Computed values

formula & space group & case & functional & remark & result \\
\hline
pyrochlore Pt2Y2O7 & - & - & HSE06 & - & total magnetic moment per atom 0.00 μB/atom \\
AuAsO3 & #12 & mobile holes (h⁺) & r2SCAN + SOC & The undoped crystal's own electrons and holes change the coefficient by 10 μV/K or more up to 10²⁰ per cm³ at 300 K, up to 10²⁰ at 600 K and up to 10²¹ at 900 K, and the second set's often at heavier doping and lower temperature too. Those values, of which some even have their sign reversed, hang on the overlap, and on giving electrons and holes the same relaxation time. r2SCAN can close a real gap. HSE06 gives these bands a gap of 0.30 eV & 900 K Seebeck coefficient when doped to 1e+18 carriers per cubic centimeter -21 uV/K; 900 K Seebeck coefficient when doped to 1e+19 carriers per cubic centimeter -18 uV/K; 900 K Seebeck coefficient when doped to 1e+20 carriers per cubic centimeter 9 uV/K; 900 K Seebeck coefficient when doped to 1e+21 carriers per cubic centimeter 75 uV/K \\
ordered In0.8Al0.2As0.6Sb0.4 & #160 & selenium-on-antimony substitution (next to 4 In), 1 of 8 replaced & HSE06 & - & DOS near EF (about ±0.4 eV) 0.109 states/eV per atom \\
BaTeS3 & #33 & - & r2SCAN+rVV10 and r2SCAN & signs depend on the cell's orientation & e15 -0.25 C/m2; e24 -0.21 C/m2; e31 -0.06 C/m2; e32 -0.09 C/m2; e33 -0.26 C/m2 \\
Bi2PdSr2 & #12 & - & r2SCAN+rVV10 & - & occupation n_4d per Pd atom 9.5; centre of gravity of the occupied Pd 4d states with respect to the Fermi energy -2.79 eV; occupation n_6s per Bi atom 1.8; centre of gravity of the occupied Bi 6s states with respect to the Fermi energy -10.92 eV; occupation n_6p per Bi atom 4.2; centre of gravity of the occupied Bi 6p states with respect to the Fermi energy -2.40 eV \\
Ni3Sc & #221 & - & r2SCAN & - & average net Bader charge per Sc atom 1.50 e; average net Bader charge per Ni atom -0.50 e \\
hexagonal La2O3 & P-3m1 & (0001) surface & r2SCAN & - & r²SCAN adsorption energy E_ads of molecularly adsorbed H2 -0.06 eV \\
C13H10CdFNO5 & P-1 & (011) surface, ending in H over CH2 & r2SCAN+rVV10 & - & γ_surf 0.14 J m⁻² \\